Simulation summary

With r2SCAN+U+rVV10, we obtain for Rb<sub>2</sub>LiMnCl<sub>6</sub> (I4/mmm) a magnetic moment of 4.0 μB per formula unit.